DFT results

r²SCAN+rVV10 with HSE06 band edges predicts that the orthorhombic BaCO3(100)/cubic CdTe(111)B interface has a VBO (BaCO3 − CdTe) of -2.45 eV and a CBO (BaCO3 − CdTe) of 2.52 eV. r²SCAN+rVV10 with HSE06 band edges gives the cubic CaSe(100)/cubic CaS(100) interface a VBO (CaSe − CaS) of 0.897 eV and a CBO (CaSe − CaS) of 0.348 eV. r²SCAN+rVV10 with HSE06 band edges predicts that the trigonal BaMg2P2(0001)/orthorhombic Sr3P4(010) interface has a VBO (BaMg2P2 − Sr3P4) of -0.163 eV and a CBO (BaMg2P2 − Sr3P4) of 0.0929 eV. r²SCAN+rVV10 with HSE06 band edges predicts that the hexagonal MoSe2(0001)/spinel ZnCr2O4(111) interface has a VBO (MoSe2 − ZnCr2O4) of 1.11 eV and a CBO (MoSe2 − ZnCr2O4) of -1.74 eV. r²SCAN+rVV10 with HSE06 band edges gives the orthorhombic SrGd2O4(001)/InSe(0001) (P-6m2) interface (remark: 4f levels left out) a VBO (SrGd2O4 − InSe) of -0.709 eV and a CBO (SrGd2O4 − InSe) of 3.28 eV. r²SCAN+rVV10 with HSE06 band edges gives P21/c Ba3As14(001) on Fm-3m KI(100) a VBO (Ba3As14 − KI) of 0.02 eV and a CBO (Ba3As14 − KI) of -2.93 eV. r²SCAN+rVV10 with dielectric-dependent hybrid r²SCAN band edges gives the tetragonal CuInS2(110)/cubic Ge(110) interface (remark: not checked against measurements) a VBO (CuInS2 − Ge) of -0.89 eV and a CBO (CuInS2 − Ge) of -0.34 eV. r²SCAN+rVV10 with HSE06 band edges predicts that the cubic SrO(100)/cubic CsPbCl3(100) interface has a VBO (SrO − CsPbCl3) of -0.724 eV and a CBO (SrO − CsPbCl3) of 2.50 eV. r²SCAN+rVV10 with HSE06 band edges predicts that F-43m GaP(111)A on R-3m YOF(0001), fit 2 has a VBO (GaP − YOF) of 3.47 eV and a CBO (GaP − YOF) of -0.981 eV. r²SCAN+rVV10 with HSE06 band edges predicts that the orthorhombic CaH2(100)/orthorhombic InGaN2(110) [wurtzite (10-10)] interface has a VBO (CaH2 − InGaN2) of -1.00 eV and a CBO (CaH2 − InGaN2) of 1.54 eV. r²SCAN+rVV10 with HSE06 band edges predicts that the perovskite LaRhO3(001)/cubic GaAs(110) interface has a VBO (LaRhO3 − GaAs) of -0.89 eV and a CBO (LaRhO3 − GaAs) of -0.05 eV. r²SCAN+rVV10 with HSE06 band edges predicts that P31c Si3N4(10-10) on I-42m Zr3GeO8(101) has a VBO (Si3N4 − Zr3GeO8) of 1.29 eV and a CBO (Si3N4 − Zr3GeO8) of 1.72 eV.